Formula  Space group  Functional  Result
TaNbC₂  P4/mmm, #123  PET-MAD-S 1.6 (machine-learned potential)  unit cell volume 44.82 Å³; number of atoms in the cell 4
Sn₃SSe₂  Cmcm, #63  PBEsol  unit cell volume (Z = 4) 613.1 Å³
Ag₂S  Cmcm, #63  HSEsol  unit cell volume 244.3 Å³; number of atoms in the cell 12
GeSc₂Te₄  I4̄m2, #119  PBEsol  unit cell volume 391.5 Å³; number of formula units Z 2
YZrCu₂  Fm3̄m, #225  TM  unit cell volume 297.8 Å³; number of formula units Z 4
TaCu5  P4/mmm  r²SCAN  unit cell volume 75.60 Å³; number of atoms in the cell 6
LiBa₂AgP₂  P6̄m2, #187  HSE06  unit cell volume 154.5 Å³; number of atoms in the cell 6
Mg₅HgO₆  Cmmm, #65  PBEsol  unit cell volume 251.8 Å³; number of atoms in the cell 24
GaScInN₃  Cc, #9  PET-OMat-S (machine-learned potential)  unit cell volume 338.7 Å³; number of atoms in the cell 24
FrLuSe₂  R3̄m, #166  PBEsol  unit cell volume (hexagonal axes, 12 atoms) 369.1 Å³
Be₁₂AlB₆  C2/m, #12  r²SCAN  unit cell volume (38 atoms) 307.4 Å³
Ti3NiZn2  P4mm  r2SCAN+rVV10  unit cell volume 87.06 Å³; number of atoms in the cell 6
IrNi3Pt6Al2  P3m1  BEEF-vdW  unit cell volume 174.6 Å³; number of atoms in the cell 12
V₄CN₃  Pm3̄m, #221  SevenNet-l3i5 (machine-learned potential)  unit cell volume 70.30 Å³; number of formula units Z 1
YSc2AlN4  P1  LDA  unit cell volume 180.3 Å³; number of formula units Z 2
HgZn₂S₃  Imm2, #44  r²SCAN  unit cell volume (Z = 2) 257.5 Å³
Mg3PtGa3Ge2  P-62m  PBEsol  unit cell volume (9 atoms) 157.8 Å³
L10 AuCu  P4/mmm  PET-OMAD-S (machine-learned potential)  unit cell volume 28.37 Å³; number of atoms in the cell 2; volume per atom 14.18 Å³
Mg4RhAu2Ag  R-3m  r²SCAN  unit cell volume (hexagonal axes) 400.7 Å³; number of formula units Z 3
LiCu2  Fd-3m  r2SCAN+rVV10  unit cell volume 316.1 Å³; number of atoms in the cell 24
CaC₂-II  -  PET-OMat-S (machine-learned potential)  unit cell volume 194.8 Å³; number of atoms in the cell 12
Y₂ScInO  P4/mmm, #123  OFR2  unit cell volume (Z = 1) 99.93 Å³
AlSnS2  R-3m  PBEsol  unit cell volume (hexagonal axes) 249.7 Å³; number of atoms in the cell 12
Pb3S2Se  P-3m1  PET-OMAD-S (machine-learned potential)  unit cell volume (6 atoms) 159.6 Å³